Formula; Symmetry; Case; Method; Remark; Result
orthorhombic La3Ni2Si3 (001) surface; Cmcm; 7.6 Å thick; DFT-LDA; doubtful: it includes the strain energy of another functional's geometry; surface energy per unit area 1.47 J/m²
La6FeGa2; P-62m; -; r2SCAN meta-GGA; -; "Ga 4s electron count per atom (filled states) 1.2; centroid of the occupied Ga 4s PDOS (EF = 0) -5.62 eV; Ga 4p electron count per atom (filled states) 2.2; centroid of the occupied Ga 4p PDOS (EF = 0) -1.04 eV"
HfSnSe2Te2; P-3m1; -2.4% uniaxial strain along [0001]; HSE06+D3(BJ); -; lowest zone-center optical phonon frequency (negative if imaginary) 33.64 cm^-1
Ge22Se78 glass; -; -; r2SCAN with HSE06's shift; a learned potential made the glass; n(1550 nm) 2.449